Computed values

niobium tungsten oxide (NbWO₄) in I4₁md, #109, (110) facet, 9.8 Å thick layer / PBEsol / surface energy: 1.33 J/m2
calcium bismuth oxide (CaBi₄O₉) in P2/c, #13 / r2SCAN / volume: 14.7 Å³/atom